According to harmonic phonons (r²SCAN+U, with PBE+U's Born charges), calcite-type iron borate (FeBO3) (R-3c, #167) has a mean phonon frequency by r2SCAN+U of 540 cm⁻¹, a top of the phonon spectrum by r2SCAN+U of 1344 cm⁻¹, a zero-point energy by r2SCAN+U of 100.5 meV per atom and a harmonic heat capacity at 298 K by r2SCAN+U of 77.5 J/(mol K). At the harmonic phonons (r²SCAN+U, with PBEsol+U's Born charges) level, Li7Mn2O6F3 (R-3, #148) shows a mean phonon frequency by r2SCAN+U of 390 cm⁻¹, a top of the phonon spectrum by r2SCAN+U of 729 cm⁻¹, a zero-point energy by r2SCAN+U of 72.5 meV per atom and a harmonic heat capacity at 298 K by r2SCAN+U of 333 J/(mol K). At the harmonic phonons (r²SCAN+U, with PBEsol+U's Born charges) level, LiCo2AlO4 (Pc, #7) shows a mean phonon frequency by r2SCAN+U of 396 cm⁻¹, a top of the phonon spectrum by r2SCAN+U of 795 cm⁻¹, a zero-point energy by r2SCAN+U of 73.7 meV per atom, a harmonic heat capacity at 298 K by r2SCAN+U of 144.8 J/(mol K), a mean frequency of Li's vibrations by r2SCAN+U of 427 cm⁻¹ and a root-mean-square displacement of Li along one axis at 298 K by r2SCAN+U of 0.102 Å. According to harmonic phonons (r²SCAN+U, with PBEsol+U's Born charges), Li2VO3 (C2/c, #15) has a mean phonon frequency by r2SCAN+U of 410 cm⁻¹, a top of the phonon spectrum by r2SCAN+U of 931 cm⁻¹, a zero-point energy by r2SCAN+U of 76.2 meV per atom and a harmonic heat capacity at 298 K by r2SCAN+U of 108.0 J/(mol K). At the harmonic phonons (r²SCAN+U, with PBEsol+U's Born charges) level, TlMnF4·H2O (C2/c, #15) shows a mean phonon frequency by r2SCAN+U of 577 cm⁻¹, a top of the phonon spectrum by r2SCAN+U of 3627 cm⁻¹, a zero-point energy by r2SCAN+U of 107.3 meV per atom and a harmonic heat capacity at 298 K by r2SCAN+U of 163.8 J/(mol K). According to harmonic phonons (r²SCAN+U, with PBEsol+U's Born charges), Zn2Fe(PO4)2 (P-3, #147) has a mean phonon frequency by r2SCAN+U of 457 cm⁻¹, a top of the phonon spectrum by r2SCAN+U of 1291 cm⁻¹, a zero-point energy by r2SCAN+U of 85.1 meV per atom and a harmonic heat capacity at 298 K by r2SCAN+U of 221 J/(mol K). According to harmonic phonons (r²SCAN+U, with PBE+U's Born charges), γ-lithium iron(III) oxide (LiFeO2) (I4_1/amd, #141) has a mean phonon frequency by r2SCAN+U of 362 cm⁻¹, a top of the phonon spectrum by r2SCAN+U of 649 cm⁻¹, a zero-point energy by r2SCAN+U of 67.3 meV per atom and a harmonic heat capacity at 298 K by r2SCAN+U of 76.4 J/(mol K). In the lab, LiFeO2 (phase not stated) shows a heat capacity of 19.81 cal/(mol K) (298.15 K). At the harmonic phonons (r²SCAN+U, with PBEsol+U's Born charges) level, Li2Ni2TiO5 (P-1, #2) shows a mean phonon frequency by r2SCAN+U of 357 cm⁻¹, a top of the phonon spectrum by r2SCAN+U of 694 cm⁻¹, a zero-point energy by r2SCAN+U of 66.4 meV per atom and a harmonic heat capacity at 298 K by r2SCAN+U of 193 J/(mol K). At the harmonic phonons (r²SCAN+U, with PBE+U's Born charges) level, GaCrF6 (R-3, #148) shows a mean phonon frequency by r2SCAN+U of 326 cm⁻¹, a top of the phonon spectrum by r2SCAN+U of 692 cm⁻¹, a zero-point energy by r2SCAN+U of 60.7 meV per atom and a harmonic heat capacity at 298 K by r2SCAN+U of 159.2 J/(mol K). At the harmonic phonons (r²SCAN+U, with PBE+U's Born charges) level, NiF3 (R-3) shows a mean phonon frequency by r2SCAN+U of 336 cm⁻¹, a top of the phonon spectrum by r2SCAN+U of 669 cm⁻¹, a zero-point energy by r2SCAN+U of 62.5 meV per atom and a harmonic heat capacity at 298 K by r2SCAN+U of 78.8 J/(mol K).